{"formula": "scheelite-type EuWO4", "xc": "DFT (PBE)", "spin magnetic moment μ_S on the europium atom [μB]": 6.62, "spin magnetic moment μ_S on the tungsten atom [μB]": 0.07}
{"formula": "rock-salt EuSe", "sg": "Fm-3m", "xc": "r2SCAN+D3", "spin magnetic moment μ_S on the europium atom [μB]": 6.83, "experiment": "ordered moment = 6.96 μB (NaCl type, for Eu, extrapolated to 0 K)"}